DFT results

B₄Zr₃ (Immm) was studied in r2SCAN, where its interband ε_2 at 0.5 eV equals 24, its interband ε_2 at 0.75 eV equals 24, its interband ε_2 at 1 eV equals 24, its interband ε_2 at 1.25 eV equals 19, its interband ε_2 at 1.5 eV equals 18 and its interband ε_2 at 2 eV equals 14.